Calculated properties

r2SCAN meta-GGA run on Er2ZrNi2 in P-1 finished: unit-cell volume = 302.9 Å³, number of formula units Z = 3
PET-OMAD-S (machine-learned potential) run on tetragonal Mg-Y-Zn compound Mg2YZn4 in I4/mmm, #139 finished: unit cell volume (Z = 2) = 249.1 Å³
r2SCAN meta-GGA run on orthorhombic Ta-Ru-Pd compound Ta6Ru5Pd in Immm, #71 finished: conventional cell volume = 379.4 Å³, number of formula units Z = 2
r2SCAN meta-GGA run on tetragonal Hf2N2Po in I4/mmm, #139 finished: unit cell volume (Z = 2) = 177.7 Å³
PET-OMat-S (machine-learned potential) run on orthorhombic CoAl2SO8 in Cmmm, #65 finished: volume of the conventional unit cell (Z = 2) = 208.8 Å³
r2SCAN+rVV10 run on AgIn2SbTe2 in I-4m2 finished: volume of the conventional unit cell = 407.6 Å³, number of formula units Z = 2
r2SCAN meta-GGA run on trigonal Hg-Zn compound Hg2Zn in P-3m1, #164 (remark: doubtful: it relaxed to a cell whose proportions differ from the given one's by over 8%) finished: unit cell volume (3 atoms) = 65.93 Å³, volume per atom = 21.98 Å³
DFT (PBE) run on CaAuAs in P63/mmc finished: unit cell volume (Z = 2) = 139.0 Å³